DFT-r2SCAN gives the S 2p core level of Sb2AsS2 in C2/m (reference: 2H-TaS2, in space group 194) an electron binding energy with the valence band edge Ev taken as zero of 161.40 eV, a core-level binding energy shift of 0.59 eV, an initial-state CLS of 0.63 eV and a relaxation contribution to the binding energy shift of -0.04 eV.

DFT-PBEsol predicts that CoIr2Si4 (cobalt iridium silicide) in #12 has a ΔEf of -0.56 eV atom⁻¹.